First-principles data

At the r2SCAN+rVV10 level, rock-salt MgO(100) with a stannite Cu$_{2}$CdSnTe$_{4}$(001) overlayer shows a W$_{sep}$ of 0.40 J m-2, a shortest distance across the interface of 2.03 angstrom and an interface dipole potential of 0.63 eV.

According to r2SCAN+rVV10, P21/c HfO2(11-1) on Pmn21 AgCd2GaS4(100), fit 2 has a W$_{sep}$ of 0.771 J m-2, a shortest distance across the interface of 1.86 angstrom and an interface dipole potential of -0.700 eV.

According to r2SCAN+rVV10, cubic BeSe(110) with a hexagonal WC(10$\bar{1}$0) overlayer (remark: this method failed a lab check: work of separation) has a W$_{sep}$ of 1.14 J m-2.

According to r2SCAN+rVV10, R-3m RbHoS2(10-14) on Pnma BaCu2S2(001) has a W$_{sep}$ of 1.35 J m-2, a shortest distance across the interface of 2.26 angstrom and an interface dipole potential of -1.75 eV.